Ga6SbAs5 [P31m], (10-10) surface, 18.2 Å film | PET-MAD-S 1.6 (machine-learned potential) | γ_surf: 0.59 J/m2